- intermetallic Ca5Pd3 (I4/mcm): r²SCAN Pd–Pd nearest-neighbor distance 2.72 Å, NN Ca–Pd separation 2.99 Å
- ZnTi9S16 (zinc titanium sulfide) (Pc): r²SCAN NN Zn–S separation 2.29 Å, NN Ti–S separation 2.36 Å
- GeP2S6 (R3): r2SCAN+rVV10 NN P–S separation 2.03 Å, NN Ge–S separation 2.45 Å
- InZrF5 (indium zirconium fluoride) (C2/c): r²SCAN NN Zr–F separation 1.98 Å, NN In–F separation 2.48 Å
- RbVWO6 (rubidium vanadium tungsten oxide) (P312): r²SCAN NN V–O separation 1.87 Å, NN W–O separation 1.91 Å, NN Rb–O separation 2.91 Å
- RbYSi2O6 (C2/c): r²SCAN NN Si–O separation 1.60 Å, NN Y–O separation 2.21 Å, NN Rb–O separation 2.80 Å
- Sr2PtAmO6 (strontium platinum americium oxide) (P21/c): r²SCAN NN Pt–O separation 2.02 Å, NN Am–O separation 2.17 Å, NN Sr–O separation 2.53 Å
- SrZn6Si2 (strontium zinc silicide) (P4/mmm): r²SCAN NN Zn–Si separation 2.51 Å, Zn–Zn nearest-neighbor distance 2.71 Å, NN Sr–Si separation 3.18 Å